According to SevenNet-0 (machine-learned potential), Zr3CN2 in P-3m1 has a volume of the unit cell (Z = 1) of 75.61 Å³ and a volume per atom of 12.60 Å³.

At the PBE level, Sc2RuAlO6 in I4/m shows a unit cell volume (Z = 2) of 207.9 Å³ and a volume per atom of 10.39 Å³.

According to PBEsol, W2MoC2Si in Cm has a volume of the unit cell of 141.4 Å³ and a number of atoms in the cell of 12.

According to r²SCAN+rVV10, Zn2Nb2Se5 in P21/c has a cell volume V of 1558 Å³ and a number of formula units Z of 8.

According to PBEsol+D3, KRb2TeF in P4/mmm has a conventional cell volume of 154.3 Å³ and a number of atoms in the cell of 5.

At the r²SCAN+rVV10 level, Mg3NiSb in P21/m shows a cell volume (10 atoms) of 203.5 Å³.

At the r2SCAN level, LaYRh4Ge4 in P4/mmm shows a unit-cell volume of 180.5 Å³ and a number of formula units Z of 1.

At the PBEsol level, Hf2GaC in P63/mmc shows a unit cell volume of 127.3 Å³ and a number of atoms in the cell of 8.

At the PBEsol level, Si2GeN4 in P21/m shows a unit cell volume (14 atoms) of 155.1 Å³ and a volume per atom of 11.08 Å³.

According to r2SCAN, Ba24CrSn7O40 in I-4 has a cell volume V (144 atoms) of 2730 Å³.

According to TM, NaRhSe2 in R-3m has a cell volume V (hexagonal axes) of 240.5 Å³ and a number of atoms in the cell of 12.

According to r²SCAN+rVV10, LiTl2O2F3 in P-3m1 has a cell volume (8 atoms) of 145.1 Å³.

According to r2SCAN, NiCu5Au6 in Immm has a unit cell volume of 346.1 Å³ and a number of formula units Z of 2.

At the vdW-DF3-opt1 level, MgVGe in P4/nmm shows a unit cell volume (Z = 2) of 97.67 Å³.

According to r2SCAN, Sr2PbTiO6 in P4/mmm has a unit cell volume of 136.0 Å³ and a number of atoms in the cell of 10.

At the RPBE level, NaKHCl in I-4m2 shows a volume of the conventional unit cell of 422.6 Å³ and a number of atoms in the cell of 16.

At the PBEsol level, Ga3PAs2 in P63mc shows a volume of the conventional unit cell (12 atoms) of 261.4 Å³.

At the r²SCAN+D3(BJ)-ATM+SOC level, ZnCdHgS3 in Cc shows a unit cell volume (Z = 4) of 553.8 Å³ and a volume per atom of 23.07 Å³.

At the PET-OMAD-S (machine-learned potential) level, chalcopyrite zinc tin arsenide in I-42d shows a volume of the conventional unit cell of 401.0 Å³ and a number of atoms in the cell of 16.

According to r2SCAN, Ir3Ga4 in R-3m has a cell volume V (hexagonal axes, Z = 3) of 316.9 Å³.

According to TM, Ca2Ir4ZnGe3 in P-4m2 has a unit cell volume (Z = 1) of 176.1 Å³.

At the LDA level, BaLuTe2F in P4/mmm shows a unit cell volume (5 atoms) of 143.0 Å³.

At the PBE level, MoVC2 in R-3m shows a conventional cell volume (hexagonal axes, Z = 3) of 116.3 Å³ and a volume per atom of 9.690 Å³.

According to rev-vdW-DF2, GeScSbTe4 in R3m has a unit cell volume (hexagonal axes) of 637.3 Å³ and a number of atoms in the cell of 21.

According to r²SCAN+U, LaCrO3 (lanthanum chromite) in Pnma has a unit-cell volume (Z = 4) of 236.0 Å³.

According to r2SCAN, Eu2ON in P4/mmm has a unit cell volume of 64.20 Å³ and a number of atoms in the cell of 4.

At the r²SCAN+rVV10 level, YInTe3 in R3m shows a volume of the unit cell (hexagonal axes, 15 atoms) of 529.7 Å³.

At the PBEsol level, Sc2TeO6 (scandium tellurate) in R-3 shows a unit cell volume (hexagonal axes) of 395.3 Å³, a number of atoms in the cell of 27 and a volume per atom of 14.64 Å³.

According to r²SCAN+rVV10, C8H6O2N2S4 in P-1 has a cell volume of 264.9 Å³ and a number of formula units Z of 1.

According to r²SCAN+rVV10, Hf2Tl in P4/nmm has a unit cell volume of 138.4 Å³ and a number of formula units Z of 2.

According to r2SCAN, alpha-silver gallium oxide has a cell volume (hexagonal axes) of 144.4 Å³, a number of atoms in the cell of 12 and a volume per atom of 12.03 Å³.

At the r²SCAN+U+rVV10 level, K2VBr4Cl2 in C2/m shows a cell volume V of 501.7 Å³ and a number of formula units Z of 2.